formula & symmetry & theory & bulk elastic modulus [GPa] \\
\hline
Cl1 O1 V1 & I4/m & r2SCAN+U & 67 \\
La6 Pd1 Te5 & C2/m & r2SCAN+rVV10 & 58 \\
Au1 In1 Sn1 Zr1 & Pmmm & PBEsol & 110 \\
La4 N5 Zr1 & C2/m & r²SCAN & 130 \\
Nb4 Ta5 V1 & P4/mmm & r²SCAN & 180 \\
N16 W1 Zr15 & P3̄m1 & r²SCAN & 260 \\
Ag1 Cu1 Zn2 & Fm3̄m & PBEsol & 125 \\
Li₄Be₃(PO₄)₃Cl sodalite & - & r²SCAN & 73 \\
AlSiO3 & P-31m & PBEsol & 157 \\
B8 Ru4 Ta1 Zr3 & Pm & r²SCAN & 254 \\
Hf4GaC3 & P63/mmc & r²SCAN & 184 \\
Eu1 Hg1 Pb1 & P6₃mc & r²SCAN & 43 \\
As3 P1 Te4 Y8 & R3̄m & r2SCAN+rVV10 & 76 \\
Ba3GdInS6 & R-3c & r2SCAN+rVV10 & 54 \\
As2 In1 K2 Na1 & Ibam & r2SCAN+rVV10 & 25 \\
Al1 C2 Ge1 W4 & P6̄m2 & PET-OMat-S (machine-learned potential) & 206 \\